According to r2SCAN meta-GGA, Ca2Zn(BO3)2 (space group C2/m) has a vibrational free energy F_vib at T = 50 K of 88 meV atom⁻¹, a vibrational free energy F_vib at T = 100 K of 86 meV atom⁻¹, a vibrational free energy F_vib at T = 200 K of 78 meV atom⁻¹, a vibrational free energy F_vib at T = 298 K of 63 meV atom⁻¹, a vibrational free energy F_vib at T = 600 K of -17 meV atom⁻¹ and a vibrational free energy F_vib at T = 1000 K of -173 meV atom⁻¹.

At the r2SCAN with HSE06 band edges level, an O vacancy defect in Ca2V2O7 (space group C2/m) (2c (0, 0, 0.5)) (remark: further charges may be stable) shows a zero-phonon line energy E_ZPL for capture of a hole by the defect with charge +1 of 3.41 eV, a lattice relaxation energy for hole capture by the +1 charge state of 0.97 eV, an average phonon energy ⟨ħω⟩ for hole trapping at a defect of charge +1 of 83 meV, a lower bound to the Huang-Rhys S factor for hole capture at a centre in charge state +1 of 11.7, a classical barrier for nonradiative hole capture in charge state +1 of 1.53 eV and a PL peak position for radiative hole capture by the +1 charge state of 2.44 eV.

At the r2SCAN meta-GGA level, the 193Ir Mössbauer spectrum of Ir6InB5 (space group C2/m) shows a ⟨δ⟩ relative to Ir metal of -0.10 mm/s.

According to r2SCAN meta-GGA, SrNi2Al (space group R-3m) has a modulus of rigidity of 31.0 GPa, a Young modulus of 81.2 GPa, a transverse contraction ratio of 0.31, a crystallographic density Dx of 4.89 g cm⁻³, a bulk modulus of 67.5 GPa and a universal anisotropy factor AU of 1.5.

At the r2SCAN+rVV10 level, ZrSnSe3S (space group Pmn2_1) shows a total DOS at the Fermi energy calculated with SOC of 0.13 per eV per atom.

At the r2SCAN meta-GGA level, Cu3MnSe2S2 (space group C2) (temp. 300 K) shows a phonon frequency at 50% of cumulative κ_lat (grain size 100 nm) of 41 1/cm and a phonon frequency at 90% of cumulative κ_lat (grain size 100 nm) of 103 1/cm.

According to HSE06 hybrid DFT, CuFeO(AsO4) (space group Pnma) has a theoretical direct band gap of 3.70 eV and a theoretical Eg (with SOC) of 3.68 eV.

According to r2SCAN meta-GGA, MgNb2Ir3 (space group P4/mmm) has an average interband contribution to Im(ε) in the 800–2500 nm range of 30.

At the r2SCAN meta-GGA level, Ta6MoIr (space group I4/mmm) shows a real part of the dielectric function at 633 nm of -0.91 and an imaginary relative permittivity (2nk) at 633 nm of 23.

According to HSE06 hybrid DFT, SrMg2Ag (001) (space group Cmcm) (16.9 Å thin film) (remark: doubtful: it includes the strain energy of another functional's geometry) has a surface formation energy of 0.74 J/m^2.

According to r2SCAN meta-GGA, RhAl2 (space group I4/mmm) has an ωp of 4.65 eV, a square root of the mean-square Fermi velocity of 6.64 ×10⁵ m/s, a λ × ρ0 of 15.2 ×10⁻¹⁶ Ω m², a minimum plasma frequency of 4.16 eV, an ωp,max of 4.88 eV and a ρλ along the most favorable axis of 14.1 ×10⁻¹⁶ Ω m².

At the r2SCAN+rVV10 with HSE06 band edges level, a bilayer with WSi2N4 on top of antimonene shows a CBM of WSi2N4 relative to antimonene of 0.402 eV.

At the r2SCAN meta-GGA level, CdTl4P4Se (space group R3m) (+3.6% uniaxial strain along [1-100]) shows a V/N of 28.3 A^3/atom.

At the DFT (PBEsol) level, CoNiCu3Al5 (110) (space group P4mm) (4.1 Å thin film) shows an electronic density of states near the Fermi level (within about 0.2 eV) of 0.544 states/eV per atom and a highest spin moment of any atom of 0.300 Bohr magnetons.

At the DFT (PBEsol) level, Cu2SnSb (space group P-6m2) shows an E_form of -0.05 eV per atom.

At the r2SCAN meta-GGA level, CaLaPt4In2 (space group P-6m2) shows a V/N of 21.2 A^3/atom.